With PBEsol+DMFT, we obtain for intermetallic Fe6Ga2Al (C2/m) a Sommerfeld coefficient of 235.62 mJ/(mol K²). Calculations on intermetallic TiCoCuAl (Pmm2) with PBEsol+DMFT yield a Sommerfeld coefficient of 9.532 mJ/(mol K²). With PBEsol+DMFT, we obtain for intermetallic CoIr3Ga4 (Im-3m) a Sommerfeld coefficient of 11.264 mJ/(mol K²). With PBEsol+DMFT, we obtain for TaVS5 (P-1) a Sommerfeld coefficient of 12.950 mJ/(mol K²). Calculations on intermetallic Ni6Zn8Ga (R-3) with PBEsol+DMFT yield a Sommerfeld coefficient of 19.54 mJ/(mol K²). Calculations on intermetallic IrCo(11-20) (P-6m2) (7.9 Å thin film) with PBEsol+DMFT yield a Sommerfeld coefficient of 36.02 mJ/(mol K²). Calculations on intermetallic ScNbW4 (F-43m) with PBEsol+DMFT yield a Sommerfeld coefficient of 5.106 mJ/(mol K²). With PBEsol+DMFT, we obtain for VRh4Pt4 (I4/mmm) a Sommerfeld coefficient of 19.431 mJ/(mol K²).